Ru5Ir4 intermetallic (I4/mmm, no. 139) by r2SCAN meta-GGA => volume of the conventional unit cell (Z = 2) 248.8 Å³
magnesium zinc sulfide MgZn2S3 (P3m1, no. 156) by TPSS => volume of the conventional unit cell 250.6 Å³, number of formula units Z 2
yttrium cobalt ruthenium boride Y2Co3Ru3B4 (P6/mmm, no. 191) by r2SCAN meta-GGA => volume of the conventional unit cell (Z = 1) 143.3 Å³
WNi6Cu5 intermetallic (Cmmm, no. 65) by SevenNet-l3i5 (machine-learned potential) => volume of the conventional unit cell 279.9 Å³, number of atoms in the cell 24
Lu2IClBr4 (P1) by rev-vdW-DF2 => volume of the conventional unit cell 272.0 Å³, number of atoms in the cell 8
Ti3TaMo8 (Immm) by SG4 => volume of the conventional unit cell (Z = 2) 372.8 Å³, volume per atom 15.53 Å³
Mg2Ga2O5 (C2/m) by r2SCAN meta-GGA => volume of the conventional unit cell (Z = 4) 361.4 Å³, volume per atom 10.04 Å³
Er2Ni2In (Cmmm) by r2SCAN meta-GGA => volume of the conventional unit cell (Z = 2) 195.7 Å³
zinc tin nitride (R-3m, no. 166) by PET-OMat-S (machine-learned potential) => volume of the conventional unit cell (hexagonal axes, Z = 3) 139.4 Å³, volume per atom 11.62 Å³
tetragonal double perovskite barium yttrium tantalate by r2SCAN meta-GGA => volume of the conventional unit cell (Z = 2) 301.8 Å³, volume per atom 15.09 Å³
titanium bismuth aluminum oxide Ti2BiAlO6 (P4/mmm, no. 123) by MACE-MPA-0 (machine-learned potential) => volume of the conventional unit cell (Z = 1) 123.7 Å³
Bi2Si2O7 (C2/m, no. 12) by BEEF-vdW => volume of the conventional unit cell 319.2 Å³, number of atoms in the cell 22